Ca3 Pt1 Zn8 [R-3m]; r²SCAN; elastic shear modulus 37.7 GPa; E 96.5 GPa; Poisson's ratio (μ) 0.28; density ρ 6.44 g/cc; bulk modulus under hydrostatic loading 72.3 GPa; universal anisotropy index A^U 0.30
As2 Ce2 O9 [Cmce]; HSE06; theoretical E_g^dir 3.81 eV; theoretical E_g (with SOC) 3.72 eV
Mn1 O5 Zn4 [P3m1], 300 K; r2SCAN+U; median mean free path of heat-carrying phonons 60 nm; median phonon group velocity (heat-carrying modes) 2.5 km s⁻¹; median lifetime of the phonons responsible for heat conduction 25 ps
RbLi(BH4)2 [Cmc21]; r²SCAN; electron band mass 0.63 m0
Y6Mg5Sb [Cmmm]; r²SCAN; average net Bader charge per Y atom 1.06 e; average net Bader charge per Mg atom -0.82 e; average net Bader charge per Sb atom -2.27 e
ordered In0.5Al0.5N [I-42d], substitutional Ni on the In site; r2SCAN with HSE06 band edges; emission linewidth at 300 K for electron capture by the +1 charge state 0.43 eV
Na2BeB2O5 [C2/c], Si on B's site; HSE06; (+/-) thermodynamic transition level above the valence band edge 4.71 eV; (+/-) thermodynamic transition level below the conduction band edge 2.05 eV
MgMoO4(110) deposited on MgSiAs2(110); r2SCAN+rVV10; work of separation (WoS) 0.565 J/m²; shortest nearest-neighbor distance across the interface 1.79 angstrom; interface dipole Δ -1.46 eV
H2 K2 O5 Ru1 [P2_12_12_1]; r²SCAN; largest on-site spin moment (sphere-integrated) 0.80 Bohr magnetons; average spin splitting in the highest 1 eV of occupied states 0.001 eV; average spin splitting within 1 eV above the conduction band minimum 0.00 eV; altermagnetic stabilisation energy, min E_other − min E_AM 0.4 meV per magnetic atom
Ga1 Ru5 Ti6 [Immm]; r²SCAN; ΔH_f -0.7 eV per atom
O4 Pb1 Se1 [P2_1/c], 300 K; r²SCAN; 50% thermal conductivity accumulation frequency 34 cm⁻¹; 90% thermal conductivity accumulation frequency 395 cm⁻¹
In4 La1 Mg3 [P4/mmm]; r²SCAN; interband imaginary permittivity ε″ at 0.5 eV 107; interband imaginary permittivity ε″ at 0.75 eV 96; interband imaginary permittivity ε″ at 1 eV 74; interband imaginary permittivity ε″ at 1.25 eV 51; interband imaginary permittivity ε″ at 1.5 eV 36; interband imaginary permittivity ε″ at 2 eV 20
BiSb3Te6 [R3m]; r2SCAN+rVV10; minimum Sb–Te interatomic distance 3.00 angstrom; minimum Bi–Te interatomic distance 3.05 angstrom
Au1 Ru2 Zr3 [P4/mmm]; r²SCAN; V/N 18 Å³ per atom
Ca3BiN(110) deposited on AgYTe2(100); r2SCAN+rVV10; work of separation (WoS) 0.69 J/m²; shortest nearest-neighbor distance across the interface 3.28 angstrom
Au4 Ba3 Ge4 [Immm]; r²SCAN; ΔH_f -0.6 eV per atom